[DFT-r2SCAN] Sc-Rh-Pd compound Sc4Rh2Pd [R-3m]: Fermi-level DOS projected onto Sc 3d orbitals (per eV per Sc atom) = 0.53, Fermi-level DOS projected onto Rh 4d orbitals (per eV per Rh atom) = 0.12, Fermi-level DOS projected onto Pd 4d orbitals (per eV per Pd atom) = 0.056
[r2SCAN+U] Ba4Bi3FeO12 (barium bismuth iron oxide) [Im-3m]: Fermi-level DOS projected onto Ba 5d orbitals (per eV per Ba atom) = 0.002, Fermi-level DOS projected onto Bi 6s orbitals (per eV per Bi atom) = 0.18, Fermi-level DOS projected onto Bi 6p orbitals (per eV per Bi atom) = 0.035, Fermi-level DOS projected onto Fe 3d orbitals (per eV per Fe atom) = 0.19, Fermi-level DOS projected onto O 2p orbitals (per eV per O atom) = 0.10
[DFT-r2SCAN] Hf-V-Sn compound Hf4VSn3 [I4/mcm]: Fermi-level DOS projected onto Hf 5d orbitals (per eV per Hf atom) = 0.67, Fermi-level DOS projected onto V 3d orbitals (per eV per V atom) = 0.90, Fermi-level DOS projected onto Sn 5s orbitals (per eV per Sn atom) = 0.009, Fermi-level DOS projected onto Sn 5p orbitals (per eV per Sn atom) = 0.099
[DFT-r2SCAN] Ni-Pt compound Ni2Pt [I4_1/amd]: Fermi-level DOS projected onto Ni 3d orbitals (per eV per Ni atom) = 1.43, Fermi-level DOS projected onto Pt 5d orbitals (per eV per Pt atom) = 0.51
[DFT-r2SCAN] Y-Au-In compound Y2AuIn3 [Pmm2]: Fermi-level DOS projected onto Y 4d orbitals (per eV per Y atom) = 0.93, Fermi-level DOS projected onto Au 5d orbitals (per eV per Au atom) = 0.092, Fermi-level DOS projected onto In 5s orbitals (per eV per In atom) = 0.026, Fermi-level DOS projected onto In 5p orbitals (per eV per In atom) = 0.27
[DFT-r2SCAN] Fe-Rh compound Fe4Rh3 [I4/mmm]: Fermi-level DOS projected onto Fe 3d orbitals (per eV per Fe atom) = 0.43, Fermi-level DOS projected onto Rh 4d orbitals (per eV per Rh atom) = 0.48
[DFT-r2SCAN] MgCo2B6 [Immm]: Fermi-level DOS projected onto Co 3d orbitals (per eV per Co atom) = 0.43, Fermi-level DOS projected onto B 2p orbitals (per eV per B atom) = 0.13
[DFT-r2SCAN] V3AlH3 (vanadium aluminum hydride) [Pm-3n]: Fermi-level DOS projected onto V 3d orbitals (per eV per V atom) = 0.71, Fermi-level DOS projected onto Al 3p orbitals (per eV per Al atom) = 0.086, Fermi-level DOS projected onto H 1s orbitals (per eV per H atom) = 0.006
[DFT-r2SCAN] MnFe2Ge2 (manganese iron germanide) [Pmma]: Fermi-level DOS projected onto Mn 3d orbitals (per eV per Mn atom) = 0.37, Fermi-level DOS projected onto Fe 3d orbitals (per eV per Fe atom) = 0.63, Fermi-level DOS projected onto Ge 4s orbitals (per eV per Ge atom) = 0.030, Fermi-level DOS projected onto Ge 4p orbitals (per eV per Ge atom) = 0.21
[r2SCAN+rVV10] Ba-Zn compound Ba4Zn3 [I4/mmm]: Fermi-level DOS projected onto Ba 5d orbitals (per eV per Ba atom) = 0.82, Fermi-level DOS projected onto Zn 3d orbitals (per eV per Zn atom) = 0.005
[DFT-r2SCAN] MnCoIr6 [P4/mmm]: Fermi-level DOS projected onto Mn 3d orbitals (per eV per Mn atom) = 0.55, Fermi-level DOS projected onto Co 3d orbitals (per eV per Co atom) = 0.77, Fermi-level DOS projected onto Ir 5d orbitals (per eV per Ir atom) = 0.80
[r2SCAN+U] SrCoO3 [Cmc21]: Fermi-level DOS projected onto Sr 4d orbitals (per eV per Sr atom) = 0.003, Fermi-level DOS projected onto Co 3d orbitals (per eV per Co atom) = 0.075, Fermi-level DOS projected onto O 2p orbitals (per eV per O atom) = 0.13
[DFT-r2SCAN] Mg-In-Sn compound Mg3In4Sn [C2/m]: Fermi-level DOS projected onto In 5s orbitals (per eV per In atom) = 0.10, Fermi-level DOS projected onto In 5p orbitals (per eV per In atom) = 0.49, Fermi-level DOS projected onto Sn 5s orbitals (per eV per Sn atom) = 0.070, Fermi-level DOS projected onto Sn 5p orbitals (per eV per Sn atom) = 0.59
[DFT-r2SCAN] AgCu2GeS4 [I-42m]: Fermi-level DOS projected onto Ag 4d orbitals (per eV per Ag atom) = 0.47, Fermi-level DOS projected onto Cu 3d orbitals (per eV per Cu atom) = 1.05, Fermi-level DOS projected onto Ge 4s orbitals (per eV per Ge atom) = 0.009, Fermi-level DOS projected onto Ge 4p orbitals (per eV per Ge atom) = 0.048, Fermi-level DOS projected onto S 3p orbitals (per eV per S atom) = 0.83
[DFT-r2SCAN] Ag7PdF12 (silver palladium fluoride) [R-3]: Fermi-level DOS projected onto Ag 4d orbitals (per eV per Ag atom) = 0.44, Fermi-level DOS projected onto Pd 4d orbitals (per eV per Pd atom) = 0.042, Fermi-level DOS projected onto F 2p orbitals (per eV per F atom) = 0.13
[DFT-r2SCAN] Zr4NbIn3 [I4/mcm]: Fermi-level DOS projected onto Zr 4d orbitals (per eV per Zr atom) = 0.72, Fermi-level DOS projected onto Nb 4d orbitals (per eV per Nb atom) = 0.76, Fermi-level DOS projected onto In 5s orbitals (per eV per In atom) = 0.011, Fermi-level DOS projected onto In 5p orbitals (per eV per In atom) = 0.21